Simulation summary

According to HSE06 without spin-orbit coupling, at 300 K, orthorhombic Be3Se2Te (space group Cmc21, #36) (carriers: holes) has a density-of-states mass of the holes in HSE06 without spin-orbit coupling of 0.82 mₑ.